{"compound": "thallium chromium chloride TlCr2Cl6", "space_group": "P2_1/m", "method": "r2SCAN+U+rVV10", "computed electronic band gap [eV]": 0.00}
{"compound": "CoFeO5P", "space_group": "Pnma", "system": "at 300 K", "method": "r2SCAN+U", "percentage ratio of third-order to harmonic forces under classical thermal sampling": 14, "four-phonon share of heat-carrying phonon scattering in per cent": 12, "percentage contribution of tunneling to thermal conductivity": 14}
{"compound": "BaAl2SiS6", "space_group": "P1", "method": "r²SCAN", "remark": "signs depend on the cell's orientation", "lattice contribution to the linear electro-optic coefficient r33 [pm/V]": -1.70, "lattice contribution to the linear electro-optic coefficient r21 [pm/V]": 0.90, "lattice contribution to the linear electro-optic coefficient r43 [pm/V]": 0.57, "lattice contribution to the linear electro-optic coefficient r22 [pm/V]": -0.73, "lattice contribution to the linear electro-optic coefficient r11 [pm/V]": -0.27, "lattice contribution to the linear electro-optic coefficient r62 [pm/V]": 0.72}
{"compound": "sodium cerium promethium sulfide Na2CePmS4", "space_group": "P2/m", "method": "HSE06", "remark": "4f levels left out", "computed electronic band gap [eV]": 2.79}
{"compound": "PbSnGe7Si", "space_group": "Cm", "method": "r²SCAN", "mean nearest-neighbour (NN) distance of tin for a coordination number of 4 [Å]": 2.627, "mean nearest-neighbour (NN) distance of lead for a coordination number of 4 [Å]": 2.689}
{"compound": "CaZn(CO3)2", "space_group": "R-3", "system": "interstitial O", "method": "r2SCAN with HSE06 band edges", "ZPL position for electron capture by a center of charge -1 [eV]": 3.41, "d_FC (electron capture, initial charge state -1) [eV]": 2.10, "mean energy of the phonons coupled to electron capture by a center of charge -1 [meV]": 89, "configuration-coordinate crossing-point barrier for electron capture by the -1 charge state [eV]": 0.20, "emission linewidth at 300 K for electron capture by the -1 charge state [eV]": 1.05}
{"compound": "TaRhAu2 intermetallic", "space_group": "P4/mmm", "system": "on the lattice of TaRhNi2", "method": "r²SCAN", "mean NN distance [Å]": 2.611, "mean bond length between the Au site and its 12 nearest neighbours [Å]": 2.631}
{"compound": "ceria (cerium(IV) oxide)", "space_group": "Fm-3m", "system": "neutral vacant O site (Va_O), O-rich", "method": "r²SCAN", "formation energy [eV]": 3.21}
{"compound": "cobalt gallium selenide CoGaSe3", "space_group": "Cmc2_1", "method": "r2SCAN+rVV10", "cell volume per atom [Å³ per atom]": 20.3}
{"compound": "wurtzite indium(III) antimonide", "system": "vacant In site (Va_In)", "method": "r2SCAN+rVV10 with HSE06 band edges", "remark": "further charges may be stable", "number of unpaired spins in charge state +1": 0.00, "number of unpaired spins in charge state -2": 1}
{"compound": "ZrNiAg2 intermetallic", "space_group": "Pmma", "method": "r²SCAN", "net magnetization [μB/atom]": 0.00}
{"compound": "Sr2CuAl intermetallic", "space_group": "R3m", "method": "MACE-MPA-0 (machine-learned potential)", "cell volume per atom [Å³ per atom]": 34.1}
{"compound": "Nd2H2I3Br", "space_group": "P3m1", "method": "r2SCAN+rVV10 shifted to the HSE06 gap", "refractive index perpendicular to the c axis at 589 nm": 2.37, "refractive index for 589 nm light polarised parallel to the c-axis": 2.31}
{"compound": "La2Pd4GaSb3", "space_group": "P-4m2", "method": "r²SCAN", "remark": "metallic, and in good metals electrons carry most of the heat", "P-wave velocity V_P [km/s]": 4.09, "shear-wave speed c_s [km/s]": 1.88, "average sound velocity [km/s]": 2.12, "Debye temperature (Θ_D) [K]": 225, "κ_L,min [W/(m·K)]": 0.56}
{"compound": "sodium chromium vanadium selenide Na3CrV2Se6", "space_group": "C2/m", "method": "r²SCAN", "avg. Bader charge (Na) [e]": 0.85, "avg. Bader charge (Cr) [e]": 1.28, "avg. Bader charge (V) [e]": 1.44, "avg. Bader charge (Se) [e]": -1.12}
{"compound": "IrZn3 intermetallic", "space_group": "I4/mmm", "method": "r²SCAN", "cell volume per atom [Å³ per atom]": 13.6}